Li2CaGe in P63/mmc; r²SCAN; unit-cell volume (8 atoms) 165.0 Å³